According to r²SCAN, LaAl2CmO6 [Imm2] has a formation energy per atom of -3.54 eV/atom. At the r²SCAN level, Ba23HgSb8(BO3)8 [P3m1] shows a formation energy per atom of -2.49 eV/atom. At the r2SCAN+D3(BJ) level, Hf4TiSSe9 [P3m1] shows a formation energy per atom of -1.51 eV/atom. At the r²SCAN level, Mg3Ru2 [P4_132] shows a formation energy per atom of -0.14 eV/atom.